| compound | space group | system | theory | remark | result |
|---|---|---|---|---|---|
| Mn1 O7 Si2 Yb1 | C2 | - | hybrid DFT (HSE06) | - | calculated E<sub>g</sub> (direct) 2.92 eV |
| tetragonal AgAlS<sub>2</sub>(110) with a rhombohedral CuInO<sub>2</sub>(01-12) overlayer | - | - | r²SCAN+rVV10 | - | ideal work of separation (W<sub>sep</sub>) 0.920 J/m²; minimum distance across the interface d<sub>min</sub> 1.80 angstrom; interface dipole potential step ΔV -1.07 eV |
| Ca2 P2 Pt1 | C2/m | - | DFT (r2SCAN) | - | worst-axis resistivity scaling figure of merit ρ<sub>0</sub> × λ 225 ×10⁻¹⁶ Ω m² |
| Br5 Cl1 La2 | Pm | - | r²SCAN+rVV10 | - | chlorine 3p band centre (filled states only, valence band top at zero) -2.16 eV |
| LaPd2Ga | P63/mmc | - | DFT (PBEsol) | - | lowest q = 0 optical phonon frequency ν<sub>opt</sub> (minus sign if imaginary) 52.12 cm⁻¹; phonon-limited in-plane resistivity ρ<sub>ab</sub> at 300 K 16.28 μΩ-cm; c-axis electron-phonon resistivity at 300 K 40.48 μΩ-cm; e-ph coupling constant 0.389; electronic MFP λ<sub>e</sub> (T = 300 K) 6.905 nm |
| CaPd3Ga2 | P6/mmm | - | DFT (r2SCAN) | - | real permittivity ε′ at 633 nm -12; imaginary permittivity ε″ at 633 nm 16 |
| Ba2 Bi3 Ca4 F2 | I4/mmm | - | r²SCAN+rVV10 | - | net magnetization 0.1 μB per atom |
| Cl6 Sr1 Tl4 | R-3c | - | r²SCAN+rVV10 | - | principal EFG component V<sub>zz</sub> at the Sr site -0.087 ×10²¹ V/m²; quadrupole asymmetry parameter for strontium 0.00; absolute value of the nuclear quadrupole coupling constant of strontium 0.642 MHz; highest Sr NQR frequency 0.107 MHz; principal EFG component V<sub>zz</sub> at the Cl site 1.43 ×10²¹ V/m²; quadrupole asymmetry parameter for chlorine 0.59 |
| Hg1 Np3 O12 Rb2 | C2/m | - | DFT (r2SCAN) | - | volume 18 Å³ per atom |
| rock-salt SnAs | Fm-3m | - | PBEsol + spin-orbit coupling | - | root-mean-square Fermi velocity 1.48 ×10⁶ m/s; logarithmic moment ω<sub>ln</sub> of the Eliashberg function 14 meV; Allen–Dynes root-mean-square phonon frequency ω<sub>2</sub> 15 meV; Eliashberg function moment 2∫ω α²F(ω) dω 100 meV²; λ-weighted median phonon energy 16 meV; energy of the highest-frequency phonon mode 20 meV |
| WTe2 on PbI2 | - | - | r²SCAN+rVV10 with HSE06 band edges | this method failed a lab check: barrier for holes | valence band offset E<sub>v</sub>(PbI<sub>2</sub>) − E<sub>v</sub>(WTe<sub>2</sub>) -2.065 eV |
| F3 O3 Pb1 Re1 | R3 | - | r²SCAN+rVV10 | - | formation energy per atom -2.2 eV/atom |
| SrMoO3 | Imma | +1.5% uniaxial strain along [001] | PBEsol+DMFT | - | largest long-lived d-shell local moment in the paramagnetic state 0.447 μ_B; largest instantaneous d-shell magnetic moment 1.755 μ_B; QP mass enhancement 1.474 |
| In4Bi | P-3m1 | -1.6% uniaxial strain along [1-100] | DFT (PBEsol) | - | N(E) within ~0.2 eV of E<sub>F</sub> 0.435 states/eV per atom; E<sub>strain</sub> 0.562 meV per atom; uniaxial tensile stress (negative in compression) -0.420 GPa |
| In2 Pb1 Sr1 Zn1 | I4mm | - | PET-OMat-S (machine-learned potential) | - | frequency of the highest optical mode at Γ in the computed cell 157.9 cm⁻¹ |
| Ca1 Ga2 O4 | Pna2<sub>1</sub> | - | DFT (r2SCAN) | signs depend on the cell's orientation | electro-optic coefficient r<sub>13</sub> 1.00 pm/V; electro-optic coefficient r<sub>23</sub> 0.50 pm/V; electro-optic coefficient r<sub>42</sub> 0.46 pm/V; electro-optic coefficient r<sub>33</sub> 0.17 pm/V; electro-optic coefficient r<sub>51</sub> 0.13 pm/V |